Hf7SnO16 [#119] / DFT-PBEsol / bulk elastic modulus: 175 GPa
TlReO4 (thallium perrhenate) [#88] / DFT-r2SCAN / bulk elastic modulus: 26 GPa [expt.: TlReO4 (phase not stated): bulk modulus 26 GPa]
K2NaInSb2 [Ibam] / DFT-r2SCAN / bulk elastic modulus: 20 GPa
Ag3BiF6 [#14] / DFT-r2SCAN / bulk elastic modulus: 46 GPa
rock-salt strontium telluride / vdW-DF2 / bulk elastic modulus: 31 GPa [expt.: bulk modulus 40 GPa]
Mg2MnGaN4 [#31] / DFT-r2SCAN / bulk elastic modulus: 156 GPa
C18H28N4O2S2Si [#2] / r²SCAN+rVV10 / bulk elastic modulus: 12 GPa
SrPdSnGe2 [#107] / DFT-r2SCAN / bulk elastic modulus: 74 GPa